We ran DFT (r2SCAN) on monoclinic Li2HgGaAlS5 in C2 and found that its calculated band gap is 2.50 eV. We ran DFT (r2SCAN) on Zn substituting for Al in Y2CoAl in P4/mmm (1 in 8) and found that its density of states within about 0.4 eV of the Fermi level is 0.495 states/eV per atom, its spin polarisation near the Fermi level is 15.42 % and its largest spin moment on one atom is 1.582 μB.